With Meep, on r2SCAN+U with the gap of HSE06, we obtain for LiCrSi2O6 (C2/c) a WGP ER (λ = 193 nm) of 4.8 dB and a WGP transmittance at 193 nm of 73 %.
Calculations on cubic MnAl$_{12}$ (Im-3) with Meep, on r2SCAN yield a WGP ER (λ = 193 nm) of 6.8 dB and a WGP transmittance at 193 nm of 26 %.
With Meep, on r2SCAN with the gap of HSE06, we obtain for monoclinic La$_{2}$FeRhO$_{6}$ (P2$_{1}$/c) a WGP ER (λ = 193 nm) of 27.9 dB and a WGP transmittance at 193 nm of 32 %.
Calculations on tetragonal MnFe$_{3}$Al$_{4}$ (I4/mmm) (gap: HSE06, wavelength: 193, period: 100, width: 30, height: 150) with an index that was given by hand (remark: with an index that was given by hand) yield a WGP ER (λ = 193 nm) of 21.5 dB, a WGP transmittance at 193 nm of 34 %, a refractive index n of the film at 193 nm of 1.74 and an extinction coefficient k of the film at 193 nm of 2.61.
Calculations on cubic CaCu$_{7}$O$_{12}$ (Im-3) with Meep, on r2SCAN yield a WGP ER (λ = 193 nm) of -1.4 dB and a WGP transmittance at 193 nm of 23 %.
Calculations on orthorhombic TbScO$_{3}$ (terbium scandate) (Pnma) with Meep, on r2SCAN with the gap of HSE06 yield a WGP ER (λ = 193 nm) of 1.4 dB and a WGP transmittance at 193 nm of 84 %.
Calculations on La2Mn3IrSi4 (P-4m2) with Meep, on r2SCAN yield a WGP ER (λ = 193 nm) of 22.7 dB and a WGP transmittance at 193 nm of 30 %.